DFT results

Ag2ZnSnS4(001) [I-42m]/BP(110) [F-43m] interface
functional: r2SCAN+rVV10
W_sep: 0.57 J/m²
minimum interfacial distance: 2.34 Å
interface dipole potential step ΔV: 0.01 eV